Calculated properties

[DFT-r2SCAN] magnesium pyrovanadate (C2/c, monoclinic): shear elastic modulus = 35.1 GPa, Young's modulus of elasticity = 87.9 GPa, transverse contraction ratio = 0.25, D_calc = 2.98 g/cm^3, bulk modulus = 48.9 GPa, elastic anisotropy index Aᵁ = 1.4 [experiment: Mg2V2O7 (triclinic, P-1): density = 3.1 g/cm³ (observed density)]
[DFT-PBEsol] TiSi3C4 (R3m) (remark: without LO-TO splitting): highest optical phonon frequency at Γ = 854 cm-1